Computed values

tetragonal cadmium diarsenide (CdAs2) [P4_32_12] / r2SCAN meta-GGA / frequency of the lowest Γ-point optical mode (negative values denote imaginary frequencies) 28.30 cm⁻¹
monoclinic Sb2O2S [C2/c] / PBE0 / theoretical lowest direct band-gap energy E_dir 2.445 eV
rhombohedral K2Cd(CO3)2 [R-3m] / r2SCAN meta-GGA / number of electrons in occupied 3p states per K atom 6.0 / occupied K 3p band center relative to the valence band maximum -11.89 eV / number of electrons in occupied 4d states per Cd atom 10 / occupied Cd 4d band center relative to the valence band maximum -6.65 eV / number of electrons in occupied 2p states per C atom 1.4 / occupied C 2p band center relative to the valence band maximum -6.03 eV
tetragonal ScRh2Sb [I4/mmm] / r2SCAN meta-GGA (remark: metallic, and in good metals electrons carry most of the heat) / bulk-to-shear modulus ratio 2.65 / longitudinal sound velocity 5.23 km/s / transverse speed of sound 2.62 km/s / mean sound speed 2.94 km/s / Debye temperature (Θ_D) 344 K / lower limit of lattice thermal conductivity 0.90 W m⁻¹ K⁻¹
tetragonal Zn2Fe7O12 [I4_1/amd] / HSE06 hybrid DFT / largest sphere-integrated Fe moment magnitude 4.06 μ_B / largest sphere-integrated O moment magnitude 0.30 μ_B
tetragonal VFe3Ir12 [P4/mmm] / r2SCAN meta-GGA / distance between the nearest iron and iridium atoms 2.67 angstrom / shortest Ir–Ir bond length 2.67 angstrom / distance between the nearest vanadium and iridium atoms 2.67 angstrom
orthorhombic La2Rh4In3 [Cmce] / r2SCAN meta-GGA / E_form -0.74 eV/atom
La2Pd4AlSi3 [P-4m2] / r2SCAN meta-GGA / ω_p 4.10 eV / Fermi velocity v_F (rms) 4.56 ×10⁵ m/s / resistivity–mean free path product (ρλ) 14.6 ×10⁻¹⁶ Ω m² / smallest intraband plasma frequency 2.36 eV / max. plasma freq. 4.74 eV / best-axis ρλ 11.1 ×10⁻¹⁶ Ω m²
Cs3Ta2OCl10 [I4/mmm] / r²SCAN+rVV10 / average Bader volume per Cs atom 36.1 Å3 / average Bader volume per Ta atom 11.1 Å3 / average Bader volume per O atom 15.0 Å3 / average Bader volume per Cl atom 31.7 Å3
Rh6Zn5Sn [Cmmm] / r2SCAN meta-GGA / average Bader volume per Rh atom 16.5 Å3 / average Bader volume per Zn atom 10.6 Å3 / average Bader volume per Sn atom 14.0 Å3
triclinic LiNiCl4 [P-1] / r²SCAN+U+rVV10 / average Bader volume per Li atom 3.4 Å3 / average Bader volume per Ni atom 9.3 Å3 / average Bader volume per Cl atom 26.3 Å3
hexagonal BaMg6Zn4(10-10) surface [P-6m2] / RPBE / ΔE_C (RPBE) 3.18 eV